1. LiTlBa2Mg4W2O8(PO4)4 (C2): r2SCAN magnetic moment 0.00 μB per formula unit